Q: What does r2SCAN give for double perovskite NaLaMgTeO₆?
A: The distance to the next valence band is 0.00 eV.

Task: estimate the PBE0 result for C15 ZrCr2 in Fd-3m.
Answer: energy of formation 0.16 eV per atom

Task: estimate the PET-MAD-S 1.6 (machine-learned potential) result for rhombohedral S1 Se3 Sn8 Te4 in R-3m, no. 166.
Answer: lowest optical phonon at the zone centre (negative if imaginary) -93.11 cm⁻¹

Q: What does HSE06 give for monoclinic Ag2 Au1 Cl8 Pb1 in P2/m, no. 10?
A: The sizes of the largest moments within atomic spheres (Ag) is 0.19 μB and the sizes of the largest moments within atomic spheres (Cl) is 0.17 μB.

Q: What does r2SCAN give for tetragonal Cu2 Hg1 O4 in I4₁/a, no. 88 (T/K = 600)?
A: The median free path (heat carriers) is 15 nm, the median speed (heat carriers) is 2.2 km/s and the median lifetime (heat carriers) is 6.6 ps.

Task: estimate the r2SCAN result for Zr5AlPb3 in P63/mcm.
Answer: interband ε2 (0.5 eV) 40, interband ε2 (0.75 eV) 36, interband ε2 (1 eV) 23, interband ε2 (1.25 eV) 18, interband ε2 (1.5 eV) 23 and interband ε2 (2 eV) 21

Task: estimate the r2SCAN+rVV10 result for Ca4Cu3Ga in Pmm2.
Answer: shear modulus 18 GPa and Young's modulus 46 GPa

Q: What does r2SCAN give for the 193Ir Mössbauer resonance in tetragonal Ir2 V2 Y1 in I4/mmm, no. 139?
A: The isomer shift against Ir metal (Ir) is 2.87 mm/s.